crystal	symmetry	system	theory	remark	substitution energy E$_{sub}$ [eV]
Ti2C	I41/amd	K substituting for Ti, 1 in 16	r2SCAN meta-GGA	doubtful: it includes the strain energy of another functional's geometry	5.96
Mg$_3$Pd$_4$Al$_2$	P-3m1	substitutional silver impurity at the palladium site (Ag$_{\mathrm{Pd}}$) (8-fold site), substitution level 1/16	HSE06 hybrid DFT	-	1.66
ordered In$_{0.125}$Al$_{0.875}$As	Pmm2	substitutional zinc impurity at the indium site (Zn$_{\mathrm{In}}$), substitution level 1/4	SOGGA	doubtful: it includes the strain energy of another functional's geometry	0.57
In$_6$NP$_4$As	P3m1	substitutional tin impurity at the indium site (Sn$_{\mathrm{In}}$) (site 2 of 6), substitution level 1/18	optB86b-vdW	doubtful: it includes the strain energy of another functional's geometry	0.52
Ag$_5$Sn$_2$	P-1	substitutional zinc impurity at the silver site (Zn$_{\mathrm{Ag}}$) (next to 8 Ag and 4 Sn), substitution level 1/20	GAM	doubtful: it includes the strain energy of another functional's geometry	0.19
CuCNS	P6$_3$mc	substitutional antimony impurity at the copper site (Sb$_{\mathrm{Cu}}$), substitution level 1/8	optPBE-vdW	doubtful: it includes the strain energy of another functional's geometry	2.47
NaCrSe$_2$	P-3m1	substitutional cobalt impurity at the chromium site (Co$_{\mathrm{Cr}}$), substitution level 1/9	DFT (PBEsol)	-	0.93
Sc4SiAsS2	P2/m	Al substituting for Si, 1 in 4	DFT (PBEsol)	-	1.61
spinel zinc gallate	Fd-3m	substitutional cobalt impurity at the zinc site (Co$_{\mathrm{Zn}}$), substitution level 1/4	r2SCAN meta-GGA	-	1.17
Al$_6$N$_2$P$_3$As	Cm	substitutional gallium impurity at the aluminum site (Ga$_{\mathrm{Al}}$) (site 6 of 6), substitution level 1/18	HSE06 hybrid DFT	-	0.80
stannite Cu$_2$HgSiTe$_4$	I-42m	substitutional ruthenium impurity at the silicon site (Ru$_{\mathrm{Si}}$), substitution level 1/5	HSE06 hybrid DFT	-	1.11
HfZrS$_2$Se$_2$	P2/m	substitutional phosphorus impurity at the selenium site (P$_{\mathrm{Se}}$) (next to 3 Zr), substitution level 1/8	rVV10	doubtful	1.83
Sr$_2$OTe	Cmcm	substitutional antimony impurity at the tellurium site (Sb$_{\mathrm{Te}}$), substitution level 1/8	rev-vdW-DF2	doubtful: it includes the strain energy of another functional's geometry	2.12
SnGeSe$_3$	P-31m	substitutional aluminum impurity at the tin site (Al$_{\mathrm{Sn}}$), substitution level 1/6	rev-vdW-DF2	-	-1.05
PtAg$_3$	Pm-3m	substitutional iron impurity at the platinum site (Fe$_{\mathrm{Pt}}$), substitution level 1/8	r²SCAN+rVV10	doubtful: the run may have ended in a false, metastable or unconverged electronic or spin state	1.37
iridium diphosphide	P2$_1$/c	substitutional ruthenium impurity at the iridium site (Ru$_{\mathrm{Ir}}$), substitution level 1/12	HSE06 hybrid DFT	-	1.16
zinc telluride	-	substitutional iridium impurity at the zinc site (Ir$_{\mathrm{Zn}}$), substitution level 1/16	DFT (PBEsol)	doubtful: the cell isn't fully relaxed	3.04
Sr2AlNbO6	Fm-3m	Y substituting for Nb, 1 in 4	DFT (PBEsol)	doubtful	4.26
Y3AlC	Pm-3m	B substituting for C, 1 in 8	DFT (PBEsol)	-	1.58
VFeIrPt	Pmmm	Ru substituting for Fe, 1 in 8	r2SCAN meta-GGA	doubtful	0.38
TiAl3-type Pd$_3$In	-	substitutional scandium impurity at the palladium site (Sc$_{\mathrm{Pd}}$) (site 2 of 2), substitution level 1/24	optPBE-vdW	doubtful: it includes the strain energy of another functional's geometry	-1.47
Mn$_2$Pd$_5$Cu	I4/mmm	substitutional nickel impurity at the copper site (Ni$_{\mathrm{Cu}}$), substitution level 1/4	PET-OMat-S (machine-learned potential)	-	0.36
MnCo$_3$Ga$_4$	P4/mmm	substitutional palladium impurity at the cobalt site (Pd$_{\mathrm{Co}}$) (8-fold site), substitution level 1/12	r2SCAN meta-GGA	doubtful: it relaxed to a cell whose proportions differ from the given one's by over 8%	-0.60
Bi$_2$Si$_3$O$_9$	P6$_3$/m	substitutional zinc impurity at the bismuth site (Zn$_{\mathrm{Bi}}$), substitution level 1/4	r²SCAN+D4	doubtful: a missing or small moment may come from starting with too little spin, or none	2.80